Computed values

Crystal & System & Functional & Remark & Stable charge state for all Fermi levels in the gap [e] \\
\hline
alpha-quartz SiO2 & point defect Hf_Si & DFT-HSE06 & shallow levels aren't counted & 0 \\
GaN & S_N-In_Ga pair & DFT-HSE06 & shallow levels aren't counted & 1 \\
Si & Cr_i-Ge_Si pair & DFT-HSE06 & shallow levels aren't counted & 1 \\